Simulation summary

monoclinic In$_4$NSbAs$_2$ (Pm) / DFT-HSE06 / volume of the conventional unit cell: 207.9 Å³ / number of formula units Z: 1